Simulation summary

Crystal & Space group & Theory & Result \\
\hline
Rh3NiB2 & C2/m & r2SCAN meta-GGA & conventional cell volume 270.6 Å³; number of atoms in the cell 24 \\
rhombohedral barium zinc oxide (BaZnO$_{2}$) & No. 166 & r2SCAN meta-GGA & conventional cell volume (hexagonal axes, 12 atoms) 266.5 Å³ \\
monoclinic gallium(II) telluride & - & r2SCAN+rVV10 & conventional cell volume 730.8 Å³; number of atoms in the cell 24 \\
tetragonal SnGe$_{3}$Si$_{6}$ & No. 119 & MACE-MPA-0 (machine-learned potential) & conventional cell volume 451.3 Å³; number of atoms in the cell 20; volume per atom 22.56 Å³ \\